Task: estimate the optB88-vdW result for TaNbCN (Cm).
Answer: unit cell volume (8 atoms) 90.36 Å³

Q: What does r²SCAN give for CsTi$_4$Ru$_{10}$Al$_4$Sb$_2$ (No. 139)?
A: The unit cell volume is 729.5 Å³ and the number of atoms in the cell is 42.

Q: What does r²SCAN give for TmNbO$_4$ (No. 15)?
A: The unit cell volume is 284.9 Å³ and the number of formula units Z is 4.

Q: What does vdW-DF2 give for anatase-type SnO2 (I41/amd)?
A: The unit cell volume is 184.8 Å³, the number of formula units Z is 4 and the volume per atom is 15.40 Å³.

Task: estimate the SevenNet-l3i5 (machine-learned potential) result for epsilon-ZrH2 (I4/mmm).
Answer: unit cell volume (Z = 2) 55.78 Å³

Task: estimate the r²SCAN result for FrIrF6 (R-3) (remark: doubtful: two programs disagree under PBEsol).
Answer: unit cell volume (hexagonal axes, 24 atoms) 444.5 Å³

Q: What does r²SCAN+D4 give for SbCl$_3$ (No. 62)?
A: The unit cell volume (16 atoms) is 467.7 Å³.

Q: What does LDA give for Pt$_2$CuAl (No. 119)?
A: The unit cell volume is 108.7 Å³ and the number of formula units Z is 2.

Task: estimate the r²SCAN result for CdGeO$_3$ (No. 82).
Answer: unit cell volume 627.6 Å³, number of atoms in the cell 40 and volume per atom 15.69 Å³

Task: estimate the r²SCAN+rVV10 result for hexagonal GeSb$_2$Te$_4$.
Answer: unit cell volume (hexagonal axes, Z = 3) 650.2 Å³ and volume per atom 30.96 Å³

Task: estimate the r²SCAN+rVV10 result for HgCd2S3 (Cc).
Answer: unit cell volume (24 atoms) 605.3 Å³ and volume per atom 25.22 Å³

Task: estimate the r²SCAN+U result for CoSbOF$_3$ (No. 12).
Answer: unit cell volume (Z = 4) 363.1 Å³